DFT results

According to r2SCAN meta-GGA, Al3Co4Sc (P4/mmm) has a volume of 12 Å³ per atom.